Calculated properties

Ca3Ga4 (space group Immm) by r²SCAN => London penetration depth without defects in r2SCAN, with any correction for spin-orbit coupling 68 nm, coherence length without defects in r2SCAN, with any correction for spin-orbit coupling 1209 nm, product of λ and the phonons' mean square energy in r2SCAN, with any correction for spin-orbit coupling 104 meV², logarithmic mean energy of the phonons that couple in r2SCAN, with any correction for spin-orbit coupling 11.9 meV
Rh3Cu (space group #139) by r²SCAN => London penetration depth without defects in r2SCAN, with any correction for spin-orbit coupling 40 nm, coherence length without defects in r2SCAN, with any correction for spin-orbit coupling 3362 nm, product of λ and the phonons' mean square energy in r2SCAN, with any correction for spin-orbit coupling 154 meV², logarithmic mean energy of the phonons that couple 19.6 meV